crystal  symmetry  functional  conduction-band effective mass [m_e]
potassium sodium selenide (K3NaSe2)  P-4m2  GGA-PBEsol  0.30